We ran G0W0 with spin-orbit coupling on zirconium(IV) molybdate (ZrMo₂O₈) (P-3m1) and found that its calculated band gap is 5.26 eV.